PbTe (No. 194) was studied in r2SCAN+rVV10, where its unit cell volume equals 551.4 Å³ and its number of formula units Z equals 8.